Crystal; Space group; System; Method; Total EPC strength λ; Electron mean free path at 300 K [nm]
TaNbMo₂P₄; Amm2; -; DFT (r2SCAN); 0.282; 7.730
Zr₄CN₂O; P2/m; at the lattice parameters of Ti₄CN₂O; DFT (r2SCAN); 0.548; 9.316